Task: estimate the r2SCAN+rVV10 with HSE06 band edges result for vanadium at the tin position in Mg4SnSe6 (space group Cc, no. 9) (in the growth that favours it most).
Answer: defect formation energy at the valence band maximum (q = +1) -0.75 eV, defect formation energy at the valence band maximum (q = 0) 0.48 eV and defect formation energy at the valence band maximum (q = -1) 2.33 eV

Task: estimate the r2SCAN with HSE06 band edges result for interstitial lithium in LiAlGe (space group F-43m, no. 216) (in the growth that favours it most).
Answer: defect formation energy at the valence band maximum (q = +1) 0.15 eV and defect formation energy at the valence band maximum (q = 0) 0.55 eV

Task: estimate the r2SCAN with HSE06 band edges result for O vacancy in Ag2Zr(SeO3)2F2 (space group Cmce) (site 16g at 0.18 0.07 0.49, in equilibrium with the phases into which the crystal would decompose) (remark: further charges may be stable).
Answer: defect formation energy at the valence band maximum (q = +2) -0.32 eV, defect formation energy at the valence band maximum (q = +1) 0.48 eV and defect formation energy at the valence band maximum (q = 0) 2.16 eV

Task: estimate the r2SCAN with HSE06 band edges result for nitrogen at the oxygen position in monoclinic dysprosium oxide (site 2a at 0 0 0, in the growth that favours it most) (remark: further charges may be stable).
Answer: defect formation energy at the valence band maximum (q = +3) -2.09 eV, defect formation energy at the valence band maximum (q = 0) 1.81 eV and defect formation energy at the valence band maximum (q = -1) 3.85 eV

Q: What does r2SCAN with HSE06 band edges give for interstitial Ga in α-quartz-type GaAsO4 (space group P3121) (in the growth that favours it most) (remark: further charges may be stable)?
A: The defect formation energy at the valence band maximum (q = +3) is -5.06 eV, the defect formation energy at the valence band maximum (q = +2) is -2.05 eV, the defect formation energy at the valence band maximum (q = +1) is 1.09 eV and the defect formation energy at the valence band maximum (q = 0) is 6.33 eV.

Q: What does r2SCAN+rVV10 with HSE06 band edges give for a zinc vacancy in Sr2ZnP2 (space group Ibam, no. 72) (in the growth that favours it most)?
A: The defect formation energy at the valence band maximum (q = +2) is 1.91 eV, the defect formation energy at the valence band maximum (q = 0) is 1.71 eV, the defect formation energy at the valence band maximum (q = -1) is 1.74 eV and the defect formation energy at the valence band maximum (q = -2) is 1.83 eV.

Task: estimate the r2SCAN+rVV10 with HSE06 band edges result for magnesium at the gallium position in La2CuGaSe5 (space group Cmc21, no. 36) (in the growth that favours it most) (remark: further charges may be stable).
Answer: defect formation energy at the valence band maximum (q = -1) 1.06 eV

Q: What does r2SCAN+rVV10 with HSE06 band edges give for nitrogen at the bismuth position in alpha-magnesium bismuthide (space group P-3m1, no. 164) (in the growth that favours it most)?
A: The defect formation energy at the valence band maximum (q = 0) is 1.60 eV and the defect formation energy at the valence band maximum (q = -2) is 2.97 eV.

Q: What does r2SCAN with HSE06 band edges give for interstitial hydrogen in Rb4Mg3H10 (space group Cmce, no. 64) (in equilibrium with the phases into which the crystal would decompose)?
A: The defect formation energy at the valence band maximum (q = +1) is -0.86 eV, the defect formation energy at the valence band maximum (q = 0) is 1.98 eV and the defect formation energy at the valence band maximum (q = -1) is 4.47 eV.

Q: What does r2SCAN with HSE06 band edges give for F on O's site in InGaO3 (space group R-3) (in the growth that favours it most)?
A: The defect formation energy at the valence band maximum (q = +1) is -2.96 eV and the defect formation energy at the valence band maximum (q = 0) is 0.44 eV.

Task: estimate the r2SCAN with HSE06 band edges result for N on S's site in Sr2YAg5S6 (space group C2/m) (site 4i at 0.13 0 0.45, in the growth that favours it most) (remark: further charges may be stable).
Answer: defect formation energy at the valence band maximum (q = +1) 4.38 eV, defect formation energy at the valence band maximum (q = 0) 4.56 eV and defect formation energy at the valence band maximum (q = -1) 4.83 eV

Task: estimate the r2SCAN with HSE06 band edges result for beryllium at the boron position in SrB2S4 (space group P21/c, no. 14) (site 4e at 0.47 0.58 0.57, in the growth that favours it most) (remark: further charges may be stable).
Answer: defect formation energy at the valence band maximum (q = +1) 1.15 eV, defect formation energy at the valence band maximum (q = 0) 1.04 eV and defect formation energy at the valence band maximum (q = -1) 1.73 eV

Q: What does r2SCAN with HSE06 band edges give for hafnium at the samarium position in samarium oxyfluoride (space group R-3m, no. 166) (in the growth that favours it most)?
A: The defect formation energy at the valence band maximum (q = +1) is -3.94 eV.

Q: What does r2SCAN+rVV10 with HSE06 band edges give for Si on S's site in Ac3Si2S8I (space group C2/c) (site 8f at 0.22 0.43 0.41, in the growth that favours it most) (remark: further charges may be stable)?
A: The defect formation energy at the valence band maximum (q = -2) is 8.54 eV.

Task: estimate the r2SCAN with HSE06 band edges result for antimony at the tin position in Tb3CuSnS7 (space group P63, no. 173) (in the growth that favours it most).
Answer: defect formation energy at the valence band maximum (q = +1) -0.24 eV, defect formation energy at the valence band maximum (q = 0) 1.02 eV and defect formation energy at the valence band maximum (q = -1) 2.45 eV

Q: What does r2SCAN with HSE06 band edges give for C on O's site in CoBO3 (space group R-3c) (in equilibrium with the phases into which the crystal would decompose) (remark: further charges may be stable)?
A: The defect formation energy at the valence band maximum (q = 0) is 7.33 eV.